Task: estimate the PET-MAD-S 1.6+D3(BJ) (machine-learned potential) result for NaHS (No. 11).
Answer: cell volume V 98.48 Å³ and number of formula units Z 2

Q: What does r²SCAN give for La2AgF8 (No. 12)?
A: The cell volume V (Z = 2) is 365.7 Å³ and the volume per atom is 16.62 Å³.

Task: estimate the DFT-LDA result for SnGeSeTe (No. 123).
Answer: cell volume V 102.9 Å³, number of atoms in the cell 4 and volume per atom 25.72 Å³

Task: estimate the r²SCAN result for MgZnPt2O6 (R3).
Answer: cell volume V (hexagonal axes) 316.6 Å³ and number of formula units Z 3

Q: What does MACE-MPA-0 (machine-learned potential) give for Al2TaNbO8 (No. 12)?
A: The cell volume V is 255.8 Å³ and the number of formula units Z is 2.

Task: estimate the MS2 result for orthorhombic K3SbS4.
Answer: cell volume V (32 atoms) 942.1 Å³

Task: estimate the MACE-MPA-0 (machine-learned potential) result for CsRbLa2O4 (No. 187).
Answer: cell volume V 167.3 Å³ and number of atoms in the cell 8

Q: What does r2SCAN+D3(BJ) give for LaH2Cl (No. 12)?
A: The cell volume V is 274.8 Å³ and the number of atoms in the cell is 16.

Q: What does GGA-PBEsol give for LaVNiP2 (No. 119)?
A: The cell volume V (10 atoms) is 165.8 Å³ and the volume per atom is 16.58 Å³.

Q: What does r²SCAN give for LuNb2Al4 (No. 139)?
A: The cell volume V (Z = 2) is 253.8 Å³.

Task: estimate the GGA-PBEsol result for calcite-type VBO3.
Answer: cell volume V (hexagonal axes, 30 atoms) 263.4 Å³

Q: What does MACE-MPA-0 (machine-learned potential) give for Sn2Ge3S2Se3 (No. 160)?
A: The cell volume V (hexagonal axes) is 735.1 Å³ and the number of atoms in the cell is 30.

Q: What does GGA-PBEsol give for CuGa5S8 (No. 111)?
A: The cell volume V is 285.5 Å³, the number of formula units Z is 1 and the volume per atom is 20.39 Å³.

Task: estimate the GGA-PBEsol result for Pb2CrO4 (No. 139).
Answer: cell volume V (14 atoms) 183.6 Å³

Task: estimate the r2SCAN+D3(BJ) result for C4Br2F6Te (No. 15).
Answer: cell volume V (52 atoms) 953.1 Å³

Task: estimate the r²SCAN result for Pr5Sn4 (Pnma).
Answer: cell volume V (Z = 4) 1156 Å³

Task: estimate the r²SCAN result for Cs2Mg2Be3F12 (P213).
Answer: cell volume V 1022 Å³ and number of atoms in the cell 76

Q: What does PET-OMat-S (machine-learned potential) give for Ni3Fe (No. 59)?
A: The cell volume V is 87.88 Å³ and the number of formula units Z is 2.

Task: estimate the r²SCAN result for Sc2RuSi2 (No. 12).
Answer: cell volume V 343.0 Å³ and number of formula units Z 4

Task: estimate the r²SCAN result for cubic Ca2Ge.
Answer: cell volume V (Z = 4) 368.9 Å³ and volume per atom 30.74 Å³

Q: What does GFN1-xTB (tight binding) give for Si2Ge3C (No. 44)?
A: The cell volume V is 233.7 Å³, the number of formula units Z is 2 and the volume per atom is 19.48 Å³.

Q: What does r²SCAN give for CaMg2PtAl3Ge2 (No. 38)?
A: The cell volume V (18 atoms) is 330.1 Å³ and the volume per atom is 18.34 Å³.

Q: What does revTPSS give for CdI2-type MgI2 (P-3m1) (remark: it relaxed far from the starting structure)?
A: The cell volume V is 131.5 Å³ and the number of formula units Z is 1.

Q: What does r2SCAN+rVV10 give for HfRhZn (Pnma)?
A: The cell volume V is 195.6 Å³ and the number of atoms in the cell is 12.

Q: What does r2SCAN+rVV10 give for Ca3CuSi2 (No. 62)?
A: The cell volume V (Z = 4) is 576.0 Å³.

Task: estimate the r²SCAN result for PbHfS3 (No. 62).
Answer: cell volume V 461.4 Å³ and number of formula units Z 4

Task: estimate the MS1 result for Nb5Ir (Cmmm).
Answer: cell volume V (12 atoms) 203.7 Å³ and volume per atom 16.98 Å³

Task: estimate the r2SCAN+rVV10 result for CaZnP2O7 (No. 4).
Answer: cell volume V (22 atoms) 290.4 Å³

Task: estimate the r²SCAN result for BiRuO3 (R3c).
Answer: cell volume V (hexagonal axes) 363.0 Å³ and number of atoms in the cell 30

Q: What does DFT-LDA give for ScGaO3 (No. 8)?
A: The cell volume V (20 atoms) is 217.2 Å³ and the volume per atom is 10.86 Å³.

Q: What does GGA-PBEsol give for Hf5Ta (No. 189)?
A: The cell volume V (6 atoms) is 125.6 Å³.

Q: What does PET-OMat-S (machine-learned potential) give for In2CTe (No. 160)?
A: The cell volume V (hexagonal axes) is 307.4 Å³ and the number of formula units Z is 3.